Computed values

Fe(CN)2 (C2/m, #12) was studied in DFT-r2SCAN, where its max. atomic moment equals 3.24 μ_B and its saturation magnetization equals 0.00 T.